At the r2SCAN level, Ag2GaAlS4 (I-4) shows a cell volume V of 341.9 Å³ and a number of formula units Z of 2.
At the r2SCAN level, ordered In0.75Al0.25P0.5As0.5 (Cmm2) shows a cell volume V of 408.8 Å³ and a number of atoms in the cell of 16.
At the r2SCAN+rVV10 level, MoCoPd3P5 (P2) shows a cell volume V of 1223 Å³ and a number of atoms in the cell of 80.
According to r2SCAN+D3, KBa2NH2 (P-3m1) has a cell volume V (6 atoms) of 138.7 Å³.
At the PBE level, fluorite-type LuH2 (Fm-3m) shows a cell volume V (Z = 4) of 126.3 Å³ and a volume per atom of 10.52 Å³.
At the r2SCAN level, Ca2Y5Fe2 (Cmce) shows a cell volume V (36 atoms) of 1110 Å³.
According to r2SCAN, alpha-PbO2-type SnO2 (Pbcn) has a cell volume V (Z = 4) of 143.1 Å³.
At the PET-OMAD-S (machine-learned potential) level, LaPd2Sb2 (P4/nmm) shows a cell volume V of 222.7 Å³ and a number of atoms in the cell of 10.
At the r2SCAN+rVV10 level, HgZn2S3 (Cmc21) shows a cell volume V of 508.3 Å³, a number of formula units Z of 4 and a volume per atom of 21.18 Å³.
At the r2SCAN level, perovskite CsCaH3 (Pm-3m) shows a cell volume V (Z = 1) of 97.55 Å³.
According to LDA, Rb2MnF4 (I4/mmm) has a cell volume V (14 atoms) of 229.9 Å³.
At the r2SCAN level, Ag6ZnAl (P4/mmm) shows a cell volume V of 132.6 Å³ and a number of atoms in the cell of 8.